Simulation summary

* zinc carbazate (Pc): r2SCAN+rVV10 unit cell volume 277.8 Å³, number of formula units Z 2
* Ge3PbSi3Sn (Pm): N12 unit cell volume (Z = 1) 196.1 Å³
* SrFeNO2 (P4/mmm): DFT (PBEsol) unit cell volume (5 atoms) 54.89 Å³
* Mg2Pd3Ga2 (C2/m): DFT (r2SCAN) unit cell volume 219.9 Å³, number of formula units Z 2
* trigonal elemental selenium (P3_221): PBE+D3(BJ) unit cell volume (3 atoms) 73.32 Å³
* GeRu (Pm-3m): DFT (r2SCAN) unit cell volume (2 atoms) 27.26 Å³
* Ag2ScInS4 (P2/m): r2SCAN+rVV10 unit cell volume (8 atoms) 157.0 Å³, volume per atom 19.62 Å³
* Co5Fe2 (C2/m): DFT (r2SCAN) unit cell volume 157.1 Å³, number of atoms in the cell 14
* CaLaAg2 (Fm-3m): DFT (r2SCAN) unit cell volume 421.7 Å³, number of atoms in the cell 16
* Hf3In3V2 (Immm): HSE03 unit cell volume (Z = 2) 312.0 Å³
* InNi3 (Pm-3m): DFT (PBEsol) unit cell volume 49.90 Å³, number of formula units Z 1, volume per atom 12.48 Å³
* Cs3ReN3 (C2/m): DFT (r2SCAN) unit cell volume 709.2 Å³, number of atoms in the cell 28, volume per atom 25.33 Å³
* calcium magnesium silicide (Pnma): rVV10 unit cell volume (Z = 4) 273.6 Å³
* InPd3 (Pm-3m): PET-MAD-S 1.6 (machine-learned potential) unit cell volume 63.98 Å³, number of atoms in the cell 4
* Ga2InRu8Ti2Zn3 (I4/mmm): DFT (r2SCAN) unit cell volume 450.6 Å³, number of formula units Z 2
* Cu8GeSn (P422): DFT (r2SCAN) unit cell volume 140.6 Å³, number of formula units Z 1